crystal; symmetry; functional; result
intermetallic Y2CoNiAl4; Amm2; DFT (r2SCAN); "imaginary part of the dielectric constant due to interband transitions at 0.5 eV 46; imaginary part of the dielectric constant due to interband transitions at 0.75 eV 31; imaginary part of the dielectric constant due to interband transitions at 1 eV 21; imaginary part of the dielectric constant due to interband transitions at 1.25 eV 23; imaginary part of the dielectric constant due to interband transitions at 1.5 eV 24; imaginary part of the dielectric constant due to interband transitions at 2 eV 19"
intermetallic Sc2MgZn; P4/mmm; DFT (r2SCAN); "imaginary part of the dielectric constant due to interband transitions at 3 eV 7.4; imaginary part of the dielectric constant due to interband transitions at 5 eV 8.4"
intermetallic MgCuAl4; Cmcm; DFT (r2SCAN); "imaginary part of the dielectric constant due to interband transitions at 3 eV 14; imaginary part of the dielectric constant due to interband transitions at 5 eV 2.9"
WPd4Pt; P2/m; DFT (r2SCAN); "imaginary part of the dielectric constant due to interband transitions at 3 eV 16; imaginary part of the dielectric constant due to interband transitions at 5 eV 6.5"
TmNiSn; Pnma; DFT (r2SCAN); "imaginary part of the dielectric constant due to interband transitions at 0.5 eV 34; imaginary part of the dielectric constant due to interband transitions at 0.75 eV 18; imaginary part of the dielectric constant due to interband transitions at 1 eV 19; imaginary part of the dielectric constant due to interband transitions at 1.25 eV 20; imaginary part of the dielectric constant due to interband transitions at 1.5 eV 19; imaginary part of the dielectric constant due to interband transitions at 2 eV 16"
intermetallic La2NiCu3Ga4; P-4m2; DFT (r2SCAN); "imaginary part of the dielectric constant due to interband transitions at 3 eV 7.8; imaginary part of the dielectric constant due to interband transitions at 5 eV 7.9"
BaPa4O10; I4/mmm; DFT (r2SCAN); "imaginary part of the dielectric constant due to interband transitions at 3 eV 0.20; imaginary part of the dielectric constant due to interband transitions at 5 eV 5.1"
intermetallic Sr3Pd2Bi4; C2/m; r2SCAN+rVV10; "imaginary part of the dielectric constant due to interband transitions at 0.5 eV 18; imaginary part of the dielectric constant due to interband transitions at 0.75 eV 13; imaginary part of the dielectric constant due to interband transitions at 1 eV 15; imaginary part of the dielectric constant due to interband transitions at 1.25 eV 15; imaginary part of the dielectric constant due to interband transitions at 1.5 eV 16; imaginary part of the dielectric constant due to interband transitions at 2 eV 20"